Simulation summary

1. orthorhombic Cd8STe7 (Pmmm, No. 47): GGA-PBEsol unit cell volume 420.0 Å³, number of formula units Z 1